DFT results

Pa3Rh3Sb4 in I-43d, As on Sb's site, in the growth that favours it most by r2SCAN with HSE06 band edges → formation energy ΔE_f with the Fermi level at the center of the bandgap 0.17 eV
Cd₄Pb₄Se₂Te₃S₃ in Pm by DFT-PBEsol (remark: doubtful: the result may have an error that comes from the set-up or the analysis) → average Cd-site bond length (first coordination sphere) 2.940 angstrom
MgCaSrSbP in Cmc2₁ by r2SCAN and r2SCAN+rVV10 → ε_∞ 7.92, phonon contribution to the static permittivity 6.29, optical index n 2.81, birefringence δ 0.078, R (below E_g) 0.226, clamped-ion polarisability 23.6 Å³ per formula unit
AcHS in P6₃/mmc by DFT (r2SCAN) → c_v at 298 K 0.207 J/g·K
Pd₄NiMo in P2/m by DFT (r2SCAN) → volume-normalized absorption cross section of a small nanosphere in water (400–700 nm) 10 μm²/μm³, volume-normalized absorption cross section of a small nanosphere in water (700–1350 nm) 2.7 μm²/μm³
V₃Mg₂O₈ in C2/m by r2SCAN+U → valence-band separation E_v1 − E_v2 within the VBM spin channel 0.11 eV
Al₄Au₃NiLa₂ in P-4m2 by DFT (r2SCAN) → bulk elastic modulus 104 GPa
trigonal K₂GeF₆, (0001) face, K-terminated, with 3 F beneath by DFT (r2SCAN) → direction-averaged surface stress (tensile positive) -0.1 N/m
Pd₅Sr₂P₂ in P4/mmm by DFT (r2SCAN) → unscreened Drude ħω_p 3.25 eV, minimum Drude plasma frequency over polarization directions 3.18 eV, lowest plasmon energy ħω_pl 12.75 eV, plasmonic figure of merit −ε′/ε″ at 633 nm 0.00, percentage of solar radiation absorbed by an opaque slab 44 %, T_lum (film thickness 10 nm) 28 %
SiGe5O12 in P1 by DFT-PBEsol → static ε_r 6.3
EuAg2Zn3 in P6/mmm by DFT (r2SCAN) → N_5d(E_F) of Eu in states/(eV·Eu atom) 0.96, N_4f(E_F) of Eu in states/(eV·Eu atom) 0.77, N_4d(E_F) of Ag in states/(eV·Ag atom) 0.045, N_3d(E_F) of Zn in states/(eV·Zn atom) 0.007
CdSiAs₂ in P-4m2 by DFT-PBEsol → lowest zone-centre optic mode frequency (negative when imaginary) 44.09 cm^-1, average lattice thermal conductivity at room temperature 7.686 W m⁻¹ K⁻¹, phonon thermal conductivity perpendicular to the c-axis at room temperature 8.814 W m⁻¹ K⁻¹, lattice contribution to the c-axis thermal conductivity at room temperature 5.429 W m⁻¹ K⁻¹, orientation-averaged phonon thermal conductivity at room temperature for isotopically pure material 7.827 W m⁻¹ K⁻¹
Sc2Ag2Cu2InGa in P-4m2 by DFT-PBEsol → DOS within ~0.2 eV of E_F 0.371 states/eV per atom, second-order elastic constant C11 174.9 GPa, second-order elastic constant C12 50.72 GPa, second-order elastic constant C13 99.68 GPa, second-order elastic constant C33 125.0 GPa, second-order elastic constant C44 59.40 GPa
InMnTi₂ in P4/mmm by DFT (r2SCAN) → length of lattice vector a 3.082 angstrom, c 6.715 angstrom, density 6.910 g/cm3, mean nearest-neighbour (NN) spacing 2.670 angstrom, shortest Ti–X distance (X in the first shell) 2.580 angstrom, largest Ti–ligand distance in the first coordination shell 3.082 angstrom
TlSb₄F₁₃ in I-4 by DFT (r2SCAN) → ratio of bulk modulus to shear modulus 2.38, longitudinal elastic wave velocity (v_l) 2.57 km/s, transverse acoustic velocity 1.34 km/s, v_m 1.49 km/s, Debye temperature θ_D 174 K, κ_L,min 0.45 W m⁻¹ K⁻¹
BeCu₂SiTe₄ in I-42m, hole transport by HSE06 + spin-orbit coupling → thermopower S with 1e+18 carriers/cm³ at room temperature 341 μV K⁻¹, thermopower S with 1e+19 carriers/cm³ at room temperature 177 μV K⁻¹, thermopower S with 1e+20 carriers/cm³ at room temperature 87 μV K⁻¹, thermopower S with 1e+21 carriers/cm³ at room temperature 30 μV K⁻¹
amorphous Ca₂₄La₄₄Ti₂₆W₆ by DFT (r2SCAN) (remark: a learned potential made the glass; the alloy has partly unmixed; this method failed its lab check) → total thermal conductivity κ at room temperature 4.13 W m⁻¹ K⁻¹, thermal conductivity (electronic, 300 K) 3.90 W m⁻¹ K⁻¹, phonon contribution to the thermal conductivity at room temperature 0.23 W m⁻¹ K⁻¹
CrMoWV in F-43m by DFT (r2SCAN) → plasma energy 5.82 eV, rms Fermi velocity ⟨v_F²⟩^(1/2) 5.21 ×10⁵ m/s, product of electrical resistivity ρ and carrier mean free path λ 9.10 ×10⁻¹⁶ Ω m², transport spin polarization -33 %
rhombohedral NaInS₂(10-14) on top of cubic Si(110), fit 2 by r2SCAN+rVV10 → work of separation 1.05 J/m2, shortest distance across the interface 2.19 angstrom, interface dipole (ID) -1.38 eV
CaCs₄Br₆ in R-3c by r2SCAN+rVV10 → E_hull 2 meV per atom, cohesion energy 3.44 eV/atom, density 3.86 g/cm3
MnPaAsO in P4/nmm by DFT (r2SCAN) → ΔH_f -1.91 eV/atom
AlNiZnO₄ in C2/c by r2SCAN+U → valence-band separation E_v1 − E_v2 within the VBM spin channel 0.85 eV
C20H17N3O3 in P1 by hybrid DFT (HSE06) → theoretical smallest valence-to-conduction band separation at the same k-point 4.17 eV, theoretical band gap with SOC 4.16 eV
Ni₃ScLa₂Ge₄ in P-4m2 by DFT (r2SCAN) → volume-normalized absorption cross section of a small nanosphere in water (400–700 nm) 16 μm²/μm³, volume-normalized absorption cross section of a small nanosphere in water (700–1350 nm) 6.5 μm²/μm³
Au₄La₃Ba in Pm by DFT (r2SCAN) → elastic modulus c11 79.3 GPa, elastic modulus c12 53.5 GPa, elastic modulus c13 49.2 GPa, elastic modulus c22 86.2 GPa, elastic modulus c23 47.9 GPa, elastic modulus c33 74.3 GPa
hexagonal C(0001) on a palmierite-type Sr₃V₂O₈(0001) substrate by r2SCAN+rVV10 with HSE06 band edges (remark: this method failed a lab check: a barrier's change between two metals on one substrate) → φ_Bn 3.94 eV, φ_Bp 1.30 eV
alpha-MoSi₂ in I4/mmm by DFT (r2SCAN) → slope of ω(P) for the highest-energy phonon 2.7 cm-1/GPa, Grüneisen constant of the highest-frequency vibration 1.33, min. Grüneisen γ (modes ≥ 50 cm-1) 1.33, B 218 GPa; vs observed: bulk modulus = 191.8 GPa (tetragonal, sample density 5.991 g/cm3, about 96% dense)
CuCdOS in P4/nmm, under biaxial strain of -1.5% in the (100) plane by hybrid DFT (HSE06) → theoretical band gap 0.00 eV
hexagonal AlN(10-10) on top of cubic PbTe(100) by r2SCAN+rVV10 → work of separation 0.766 J/m2, shortest distance across the interface 2.49 angstrom, interface dipole (ID) 0.145 eV
ReDyBa₂O₆ in Fm-3m by DFT (r2SCAN) → ΔH_f -2.94 eV/atom
HgSrBr₄ in I4₁/a by r2SCAN+rVV10 → V_zz(Sr) -0.161 ×10²¹ V/m², asymmetry parameter of the electric field gradient at Sr 0.00, absolute value of eQV_zz/h at the strontium nucleus 1.19 MHz, Sr NQR frequency ν_NQR (highest line) 0.198 MHz, V_zz(Br) 28.0 ×10²¹ V/m², asymmetry parameter of the electric field gradient at Br 0.40
Ca6GaN5 in P63/mcm, at 600 K by DFT (r2SCAN) → κ_ph 2.0 W m⁻¹ K⁻¹, k_L (no isotope scattering) 2.0 W m⁻¹ K⁻¹, lattice thermal conductivity including grain-boundary scattering (100 nm grains) 1.9 W m⁻¹ K⁻¹, thermal diffusivity due to phonons 0.87 mm²/s, constant-volume heat capacity 2.28 MJ/(m³ K), heat-capacity-weighted phonon–phonon linewidth in per cent of frequency 7.8